DFT results

With DFT (r2SCAN), we obtain for tetragonal AuAlS2 in I-42d a density of 5.74 g/cm³, an energy above competing phases of 146 meV/atom and a cohesive energy of 3.94 eV/atom.